Simulation summary

- Nb-V-Al compound Nb3V3Al2 (space group I4mm, #107): DFT (PBEsol) volume of the unit cell 245.6 Å³, number of formula units Z 2, volume per atom 15.35 Å³
- ordered Sn0.9Si0.1 (space group R3m, #160): hybrid DFT (HSE06) volume of the unit cell (hexagonal axes) 1006 Å³, number of atoms in the cell 30, volume per atom 33.54 Å³
- B2 YRh (space group Pm-3m): hybrid DFT (HSE06) volume of the unit cell (2 atoms) 39.64 Å³
- ordered Mg0.25Zn0.75S0.5Te0.5 (space group Pm, #6): DFT (r2SCAN) volume of the unit cell (8 atoms) 197.9 Å³
- ordered CdS0.75Se0.25 (space group Pm, #6): PET-OMat-S (machine-learned potential) volume of the unit cell 216.6 Å³, number of atoms in the cell 8, volume per atom 27.07 Å³
- BiSb3Se4Te2 (space group Cm, #8): r2SCAN+D3(BJ) volume of the unit cell 588.4 Å³, number of atoms in the cell 20, volume per atom 29.42 Å³
- francium molybdenum silver chloride Fr2MoAgCl6 (space group Fm-3m, #225): DFT (r2SCAN) volume of the unit cell (Z = 4) 1146 Å³, volume per atom 28.64 Å³
- Mo3Bi (space group Pmma): r2SCAN+rVV10 volume of the unit cell 1602 Å³, number of formula units Z 20, volume per atom 20.03 Å³